Calculated properties

| Crystal | Symmetry | Case | Theory | Remark | Result | experiment |
|---|---|---|---|---|---|---|
| orthorhombic Ta4SiC2 | Cmcm | - | r2SCAN | - | ρλ figure of merit along the worst transport axis 25.4 ×10⁻¹⁶ Ω m² | - |
| orthorhombic Sr3Y2BiCu3FeO12 | Amm2 | - | r2SCAN+U shifted to the HSE06 gap | - | calculated optical absorption onset relative to Eg 0.51 eV; direct absorption edge (α = 10 μm⁻¹) 3.27 eV; absorption coefficient at 589 nm from direct transitions 0.00 per μm; maximum theoretical PV efficiency for a 0.5-micrometer-thick absorber (direct absorption only) 3.3 % | - |
| Ag2CuBr6 | P21/c | - | r2SCAN+U+rVV10 | - | avg. Bader vol. (Ag) 19.4 Å³; avg. Bader vol. (Cu) 12.3 Å³; avg. Bader vol. (Br) 31.3 Å³ | - |
| MgPt3B | C2 | - | r2SCAN | - | ρλ figure of merit along the worst transport axis 36.9 ×10⁻¹⁶ Ω m² | - |
| B20 FeGe | P213 | - | r2SCAN | - | per-axis rms displacement of Fe atoms from equilibrium at 298 K 0.077 Å; per-axis rms displacement of Ge atoms from equilibrium at 298 K 0.077 Å | - |
| monoclinic ordered Sc2Sn0.5Ge0.5Se | P2/m | - | AM05 | - | calculated band gap 0.00 eV | - |
| monoclinic ordered Ge0.75Si0.25S2 | Cc | - | optB86b-vdW | - | average volume per atom 24.2 Å³ per atom | - |
| rhombohedral Ag2MnSO6 | R3 | - | r2SCAN | - | strong-absorption onset (α = 10 μm⁻¹) 2.235 eV; reflectivity at 589 nm 26.66 %; 589 nm refractive index 3.110; imaginary refractive index (589 nm) 0.265; 193 nm refractive index 1.770; imaginary refractive index (193 nm) 1.098 | - |
| melt-quenched amorphous Y-doped SiO2 (23 cation % Y) | - | - | r2SCAN+rVV10 | a learned potential made the glass | κ_min (Cahill-Pohl, 300 K) 0.96 W/m·K; high-temperature limit of the Cahill-Pohl minimum thermal conductivity 1.1 W/m·K; longitudinal speed of sound 5.27 km/s; transverse sound velocity vt 3.06 km/s | - |
| orthorhombic Ag2S | Cmcm | - | r2SCAN + spin-orbit coupling | - | Seebeck coefficient at zero doping and 900 K with 1/τ(E) ∝ DOS(E) -795 μV K⁻¹ | - |
| orthorhombic Sr3Pd2Zn3 | Cmcm | - | r2SCAN | - | reflectivity for light of wavelength 450 nm 57 %; reflectivity for light of wavelength 550 nm 63 %; reflectivity for light of wavelength 633 nm 60 %; reflectivity for light of wavelength 650 nm 60 % | - |
| hexagonal MgNi2Te3 | P6322 | - | HISS | - | calculated band gap 0.00 eV | - |
| BN | F-43m | C on B's site next to S on N's site | HSE06 | C_B–S_N(-2) can rearrange into a lower defect; C_B–S_N(-2) has rearranged away from the named sites; C_B–S_N can rearrange into a lower defect | complex binding energy for Fermi energy at the conduction band edge (positive if bound) 1.88 eV | - |
| orthorhombic Zn2CrN3 | Cmc21 | - | r2SCAN | - | rigidity modulus 67 GPa; Young's modulus 178 GPa | - |
| trigonal ZrSSe | P3m1 | - | r2SCAN+D3(BJ) | - | cell parameter a 3.727 Å; c-axis lattice parameter 6.010 Å; ρ_calc 4.645 g/cc; ⟨dNN⟩ 2.604 Å; min. Zr–1NN distance 2.560 Å; longest center-to-vertex distance in the Zr coordination polyhedron 2.692 Å | - |
| KDyMnSe3 | Cmcm | - | r2SCAN+rVV10 | 4f levels left out | energy above the hull (EAH) 22 meV atom⁻¹; ρ_calc 5.03 g/cc; net magnetic moment excluding 4f moments 0.00 μB per formula unit | - |
| rhombohedral KSn2Sb2 | R-3m | - | rev-vdW-DF2 | - | E_form -0.23 eV/atom | - |
| MnTiV4O12 | C2 | - | r2SCAN+U | - | net spin moment 0.00 Bohr magnetons per atom | - |
| apatite-type Sr5V3O12F | - | (0001) slab, half a plane of Sr termination above 3 O | r2SCAN | - | surface energy γ 0.63 J/m^2 | - |
| orthorhombic BaGe2 | Pnma | - | r2SCANh | - | calculated band gap 1.19 eV | band gap 1.0 eV (orthorhombic) |
| monoclinic Cs2Ce2PuS6 | C2/m | - | HSE06 | - | calculated band gap 0.89 eV | - |
| hexagonal ZnSe | P63/mmc | - | HSE06 | doubtful | calculated minimum direct band gap 1.765 eV | ZnSe (sphalerite, F-43m): band gap 2.58 eV (at Γ) |
| tetragonal Na2FeSnS4 | I-4 | - | r2SCAN+rVV10 | - | local magnetic moment on Fe 3.31 μB; local magnetic moment on S 0.06 μB | - |
| monoclinic Mn3FeCr8O16 | Cm | - | r2SCAN+U | - | energy above the hull (EAH) 0.0 meV atom⁻¹; ρ_calc 4.94 g/cc | - |
| MnTiO3(01-12) on a Ge2ON2(110) substrate | - | - | r2SCAN+rVV10 with HSE06 band edges | - | VBM of MnTiO3 relative to Ge2ON2 1.34 eV; CBM of MnTiO3 relative to Ge2ON2 0.236 eV | - |
| Cu4TiTe3S | Cm | - | r2SCAN | - | average volume per atom 22.0 Å³ per atom | - |
| monoclinic Li2NdErSe4 | P2/m | - | r2SCAN | - | conduction-band effective mass along b 0.41 m₀; effective electron mass at 6° to the ab-plane normal 0.44 m₀; electron mass 6° off the a-axis 0.60 m₀ | - |
| CuAuO2 | P63/mmc | (10-10) surface, 12.9 Å film | HISS | - | maximum site-projected spin moment 1.066 μB | - |
| BaMg2Ag3 | P4/mmm | - | PBEsol | - | B0 49 GPa | - |
| As4Se3 | R-3m | at 1.5 GPa | vdW-DF-cx | - | average volume per atom 22.5 Å³ per atom | - |
| trigonal In3BN3P | P3m1 | (11-20)-plane biaxial strain: -2% | PBEsol | - | E_strain 10.15 meV atom⁻¹; average in-plane stress (tensile positive) -5.598 GPa | - |
| orthorhombic C2H8Br2Si2 | Pbca | - | r2SCAN + spin-orbit coupling | - | spin-orbit-induced spin splitting in the valence band 0.00 meV; valence-band linear Rashba/Dresselhaus spin-splitting coefficient 0.00 eV Å; conduction band spin-splitting energy 0.00 meV; k-linear conduction-band spin-splitting coefficient 0.00 eV Å | - |